Simulation summary

| Formula | Symmetry | Theory | Remark | Result |
|---|---|---|---|---|
| ScRh₃Ga₂ | No. 65 | r2SCAN | - | nearest neighbours (Rh–Ga) 2.62 Å; nearest neighbours (Sc–Rh) 2.66 Å |
| HfPt₃/InGaP₂(001) metal-semiconductor junction | - | r²SCAN with HSE06 band edges | this method failed its lab check | electron barrier 1.01 eV; hole barrier 0.72 eV |
| ordered Mg₀.₅Hg₀.₅S | No. 33 | r2SCAN | - | isochoric specific heat at 298 K 0.314 J/(g K) |
| Ni2Pt3Ga3 | P63/mcm | r2SCAN | - | resistivity times mean free path along worst axis 18.2 ×10⁻¹⁶ Ω m² |